Calculated properties

| Compound | Space group | Functional | Result |
|---|---|---|---|
| K₂VF₅·H₂O | No. 15 | r2SCAN+U | ⟨V_Bader⟩(K) 19.4 Å^3; ⟨V_Bader⟩(V) 7.8 Å^3; ⟨V_Bader⟩(O) 17.8 Å^3; ⟨V_Bader⟩(H) 1.5 Å^3; ⟨V_Bader⟩(F) 16.2 Å^3 |
| RbO₂ | No. 71 | r2SCAN | ⟨V_Bader⟩(Rb) 25.4 Å^3; ⟨V_Bader⟩(O) 16.8 Å^3 |
| IrRhMgSc | No. 216 | r2SCAN | ⟨V_Bader⟩(Sc) 9.5 Å^3; ⟨V_Bader⟩(Mg) 5.1 Å^3; ⟨V_Bader⟩(Rh) 21.9 Å^3; ⟨V_Bader⟩(Ir) 26.1 Å^3 |
| W2Mn3Fe | R-3m | r2SCAN | ⟨V_Bader⟩(W) 16.4 Å^3; ⟨V_Bader⟩(Mn) 10.9 Å^3; ⟨V_Bader⟩(Fe) 11.5 Å^3 |
| Au₁₂AgMg₃ | No. 123 | r2SCAN | ⟨V_Bader⟩(Mg) 5.6 Å^3; ⟨V_Bader⟩(Ag) 15.4 Å^3; ⟨V_Bader⟩(Au) 20.4 Å^3 |
| NbCu₃Te₂Se₂ | No. 35 | r2SCAN+rVV10 | ⟨V_Bader⟩(Cu) 15.4 Å^3; ⟨V_Bader⟩(Nb) 14.9 Å^3; ⟨V_Bader⟩(Te) 35.4 Å^3; ⟨V_Bader⟩(Se) 29.7 Å^3 |
| YSc2Ag6 | C2/m | r2SCAN | ⟨V_Bader⟩(Y) 15.1 Å^3; ⟨V_Bader⟩(Sc) 11.9 Å^3; ⟨V_Bader⟩(Ag) 23.0 Å^3 |
| La2IrSn | P21/m | r2SCAN | ⟨V_Bader⟩(La) 24.5 Å^3; ⟨V_Bader⟩(Ir) 30.9 Å^3; ⟨V_Bader⟩(Sn) 35.8 Å^3 |
| Ga₄ZnCo | No. 72 | r2SCAN | ⟨V_Bader⟩(Co) 12.4 Å^3; ⟨V_Bader⟩(Zn) 17.7 Å^3; ⟨V_Bader⟩(Ga) 17.4 Å^3 |
| MnNi7As2Te2 | I4/mmm | r2SCAN | ⟨V_Bader⟩(Mn) 10.5 Å^3; ⟨V_Bader⟩(Ni) 12.3 Å^3; ⟨V_Bader⟩(As) 19.6 Å^3; ⟨V_Bader⟩(Te) 24.1 Å^3 |
| Y₃Si₃O₁₀F | No. 14 | r2SCAN | ⟨V_Bader⟩(Y) 12.4 Å^3; ⟨V_Bader⟩(Si) 2.8 Å^3; ⟨V_Bader⟩(O) 15.2 Å^3; ⟨V_Bader⟩(F) 13.3 Å^3 |
| Pd₂NdO₄ | No. 88 | r2SCAN | ⟨V_Bader⟩(Nd) 15.4 Å^3; ⟨V_Bader⟩(Pd) 13.8 Å^3; ⟨V_Bader⟩(O) 11.2 Å^3 |
| CrLi₆Cl₈ | No. 139 | r2SCAN+U | ⟨V_Bader⟩(Li) 3.7 Å^3; ⟨V_Bader⟩(Cr) 11.1 Å^3; ⟨V_Bader⟩(Cl) 29.8 Å^3 |
| Na₂FeU₂(C₂O₄)₆·4H₂O | No. 2 | r2SCAN+U | ⟨V_Bader⟩(Na) 9.4 Å^3; ⟨V_Bader⟩(Fe) 9.8 Å^3; ⟨V_Bader⟩(U) 15.7 Å^3; ⟨V_Bader⟩(H) 1.8 Å^3; ⟨V_Bader⟩(C) 5.0 Å^3; ⟨V_Bader⟩(O) 15.6 Å^3 |
| Ge₄SbTe₅ | No. 71 | r2SCAN+rVV10 | ⟨V_Bader⟩(Ge) 20.5 Å^3; ⟨V_Bader⟩(Sb) 26.5 Å^3; ⟨V_Bader⟩(Te) 32.3 Å^3 |
| Li2NiSn3O8 | R-3m | r2SCAN+U | ⟨V_Bader⟩(Li) 3.5 Å^3; ⟨V_Bader⟩(Ni) 8.9 Å^3; ⟨V_Bader⟩(Sn) 10.0 Å^3; ⟨V_Bader⟩(O) 15.0 Å^3 |
| VCaBaF₇ | No. 14 | r2SCAN+U | ⟨V_Bader⟩(Ba) 24.0 Å^3; ⟨V_Bader⟩(Ca) 11.6 Å^3; ⟨V_Bader⟩(V) 7.8 Å^3; ⟨V_Bader⟩(F) 14.2 Å^3 |
| Y₆SiP₂S₃ | No. 12 | r2SCAN | ⟨V_Bader⟩(Y) 15.3 Å^3; ⟨V_Bader⟩(Si) 32.2 Å^3; ⟨V_Bader⟩(P) 30.2 Å^3; ⟨V_Bader⟩(S) 28.5 Å^3 |
| α-AgSO₄ | No. 15 | r2SCAN | ⟨V_Bader⟩(Ag) 17.1 Å^3; ⟨V_Bader⟩(S) 3.5 Å^3; ⟨V_Bader⟩(O) 14.5 Å^3 |
| Co₅Si₃ | No. 193 | r2SCAN | ⟨V_Bader⟩(Co) 11.1 Å^3; ⟨V_Bader⟩(Si) 10.6 Å^3 |
| Bi₂MgCaBa | No. 36 | r2SCAN+rVV10 | ⟨V_Bader⟩(Ba) 31.5 Å^3; ⟨V_Bader⟩(Ca) 15.8 Å^3; ⟨V_Bader⟩(Mg) 8.7 Å^3; ⟨V_Bader⟩(Bi) 58.5 Å^3 |
| CoZrHfSi₂ | No. 12 | r2SCAN | ⟨V_Bader⟩(Hf) 13.7 Å^3; ⟨V_Bader⟩(Zr) 15.2 Å^3; ⟨V_Bader⟩(Co) 13.9 Å^3; ⟨V_Bader⟩(Si) 17.9 Å^3 |
| NiCo₅ | No. 38 | r2SCAN | ⟨V_Bader⟩(Co) 10.6 Å^3; ⟨V_Bader⟩(Ni) 10.8 Å^3 |
| beta-BiI | - | r2SCAN+rVV10 | ⟨V_Bader⟩(Bi) 34.0 Å^3; ⟨V_Bader⟩(I) 46.9 Å^3 |
| FrNbAs₂O₈ | No. 12 | r2SCAN | ⟨V_Bader⟩(Fr) 42.0 Å^3; ⟨V_Bader⟩(Nb) 8.8 Å^3; ⟨V_Bader⟩(As) 8.2 Å^3; ⟨V_Bader⟩(O) 17.3 Å^3 |
| PdIrNi₄ | No. 123 | r2SCAN | ⟨V_Bader⟩(Ni) 10.6 Å^3; ⟨V_Bader⟩(Ir) 15.3 Å^3; ⟨V_Bader⟩(Pd) 14.5 Å^3 |
| ScZn2 | P63/mmc | r2SCAN | ⟨V_Bader⟩(Sc) 12.4 Å^3; ⟨V_Bader⟩(Zn) 18.6 Å^3 |
| Cu₆Ba₂P₅ | No. 139 | r2SCAN | ⟨V_Bader⟩(Ba) 25.2 Å^3; ⟨V_Bader⟩(Cu) 12.6 Å^3; ⟨V_Bader⟩(P) 21.6 Å^3 |
| HfYCa₂As₄ | No. 10 | r2SCAN | ⟨V_Bader⟩(Ca) 14.0 Å^3; ⟨V_Bader⟩(Y) 15.3 Å^3; ⟨V_Bader⟩(Hf) 14.7 Å^3; ⟨V_Bader⟩(As) 33.9 Å^3 |
| antifluorite K₂O | - | r2SCAN | ⟨V_Bader⟩(K) 20.8 Å^3; ⟨V_Bader⟩(O) 22.5 Å^3 |
| Ca₅Si₂Te₂ | No. 64 | r2SCAN+rVV10 | ⟨V_Bader⟩(Ca) 15.0 Å^3; ⟨V_Bader⟩(Si) 38.7 Å^3; ⟨V_Bader⟩(Te) 47.5 Å^3 |
| Ca(NH₂SO₃)₂·4H₂O | No. 15 | r2SCAN+rVV10 | ⟨V_Bader⟩(Ca) 11.6 Å^3; ⟨V_Bader⟩(N) 16.6 Å^3; ⟨V_Bader⟩(H) 2.2 Å^3; ⟨V_Bader⟩(S) 3.8 Å^3; ⟨V_Bader⟩(O) 16.4 Å^3 |